* melilite-type MgCa2Si2O7: revPBE+D3 unit cell volume (Z = 2) 307.2 Å³
* SnGe in F-43m: GGA-PBE unit cell volume 239.0 Å³, number of formula units Z 4, volume per atom 29.88 Å³
* CuGeNS in P63mc, no. 186: GGA-PBEsol unit cell volume (Z = 2) 156.6 Å³
* Al2AsSb in I-42d, no. 122: r²SCAN unit cell volume 415.6 Å³, number of formula units Z 4, volume per atom 25.98 Å³
* Pt5IrMo2 in Amm2, no. 38: GGA-PBEsol volume of the conventional unit cell (16 atoms) 238.0 Å³, volume per atom 14.88 Å³
* Al3ScZn2O8 in R-3m, no. 166: GGA-PBEsol unit cell volume (hexagonal axes) 420.6 Å³, number of formula units Z 3
* AlCuIr in P3m1, no. 156: GGA-PBEsol volume of the conventional unit cell 40.18 Å³, number of formula units Z 1
* Na2NbBiO6 in R-3: GGA-PBE volume of the conventional unit cell (hexagonal axes) 393.1 Å³, number of formula units Z 3
* Cr2NbSe6 in C2/m, no. 12: r2SCAN+rVV10 cell volume V 382.4 Å³, number of atoms in the cell 18
* Nb2W2GeSi7 in P4mm, no. 99: HSE12 volume of the unit cell 168.4 Å³, number of formula units Z 1
* rhombohedral Sb in R-3m: HSEsol cell volume V (hexagonal axes, 6 atoms) 179.3 Å³, volume per atom 29.89 Å³
* BiOTeSe2 in P4/nmm, no. 129: r²SCAN cell volume (Z = 2) 230.3 Å³
* ScZnCsTe3 in Cmcm, no. 63: r2SCAN+rVV10 volume of the conventional unit cell (Z = 4) 802.3 Å³
* CdBe2Se3 in Cc, no. 9: HSE volume of the unit cell 488.6 Å³, number of formula units Z 4
* Cu4Zn2SiGeSe8 in Amm2: PET-OMAD-S+D3(BJ) (machine-learned potential) unit cell volume (32 atoms) 651.3 Å³, volume per atom 20.35 Å³
* CuRu2NbMo2 in P4mm, no. 99: BEEF-vdW volume of the conventional unit cell 90.50 Å³, number of formula units Z 1
* GaZnDy in P63/mmc, no. 194: r²SCAN unit cell volume (6 atoms) 119.2 Å³
* EuVO4 in I41/amd: r2SCAN0 unit-cell volume 328.8 Å³, number of atoms in the cell 24
* In5AlPNAs3Sb in P1, no. 1: PET-MAD-S 1.6 (machine-learned potential) unit cell volume (12 atoms) 304.6 Å³, volume per atom 25.38 Å³
* Hg2CdSe3 in Cmc21, no. 36: HSE volume of the conventional unit cell 704.0 Å³, number of atoms in the cell 24
* Nb2Mn4O9 in P-3c1, no. 165: r2SCAN+rVV10 unit cell volume (Z = 2) 342.3 Å³, volume per atom 11.41 Å³
* Al3Ga2Zr in C2/c, no. 15: r²SCAN unit cell volume (24 atoms) 406.5 Å³, volume per atom 16.94 Å³
* Ca8MgAg2 in Immm: r²SCAN volume of the conventional unit cell 785.8 Å³, number of atoms in the cell 22
* SnPd2Ca2 in Fdd2, no. 43: r²SCAN volume of the conventional unit cell (40 atoms) 927.6 Å³